GaZn2Fe6 (C2/m, monoclinic); DFT-r2SCAN; μ_0M_s 1.58 T; spin polarization P at the Fermi energy -36 %
NH4VO(PO4)·H2O (P21, monoclinic); r2SCAN+U+rVV10; μ_0M_s 0.086 T
IrTiLi4O6 (C2, monoclinic); DFT-r2SCAN; μ_0M_s 0.11 T
Pt12Mn3W (P4/mmm, tetragonal); DFT-r2SCAN; μ_0M_s 0.70 T; spin polarization P at the Fermi energy 15 %
NpMnSr2Se5 (Cmc21, orthorhombic); r2SCAN+rVV10; μ_0M_s 0.38 T
CdMgEu (P-62m, hexagonal); DFT-r2SCAN; μ_0M_s 1.07 T; spin polarization P at the Fermi energy 25 %
RhHgAg2F8 (P2/m, monoclinic); DFT-r2SCAN; μ_0M_s 0.065 T; spin polarization P at the Fermi energy -98 %
Co4FeTi (F-43m, cubic); DFT-r2SCAN; μ_0M_s 1.38 T; spin polarization P at the Fermi energy -35 %
pyrochlore Hf2Ce2O7; r2SCAN+U; μ_0M_s 0.15 T
UTlNaCl6 (P-31c, trigonal); r2SCAN+U; μ_0M_s 0.079 T
MnNbSb (F-43m, cubic); DFT-r2SCAN; μ_0M_s 0.21 T; spin polarization P at the Fermi energy -100 %
U2Cs3SCl10 (I4/mmm, tetragonal); r2SCAN+U; μ_0M_s 0.059 T
FrAg4Cl7 (Immm); r2SCAN+rVV10; μ_0M_s 0.032 T; spin polarization P at the Fermi energy -8 %
PtLa3Ge (Pnma, orthorhombic); DFT-r2SCAN; μ_0M_s 0.059 T; spin polarization P at the Fermi energy -6 %
Au5Pd5Ni2 (C2/m, monoclinic); DFT-r2SCAN; μ_0M_s 0.16 T; spin polarization P at the Fermi energy -48 %
Pd5Fe3 (P4/mmm, tetragonal); DFT-r2SCAN; μ_0M_s 1.17 T; spin polarization P at the Fermi energy -59 %
LiPuBr5 (C2/c); r2SCAN+rVV10; μ_0M_s 0.20 T
PdRhFe6 (Cmmm, orthorhombic); DFT-r2SCAN; μ_0M_s 2.16 T; spin polarization P at the Fermi energy -57 %
V2MnO4 (I41/a, tetragonal); r2SCAN+U; μ_0M_s 0.15 T; vs experiment: V2MnO4 (spinel, Fd-3m): saturation moment per atom = 0.293 μB
SnCuGd3S7 (P63, hexagonal); DFT-r2SCAN; μ_0M_s 0.31 T
PuCrAcO6 (P-31c, trigonal); DFT-r2SCAN; μ_0M_s 0.44 T
Co9Ta2Zr (R-3m, rhombohedral); DFT-r2SCAN; μ_0M_s 1.00 T; spin polarization P at the Fermi energy -37 %
KNpO2(NO3)3 (C2/c); DFT-r2SCAN; μ_0M_s 0.051 T
Pa2ThNa3Te6 (P-1, triclinic); r2SCAN+rVV10; μ_0M_s 0.15 T; spin polarization P at the Fermi energy 56 %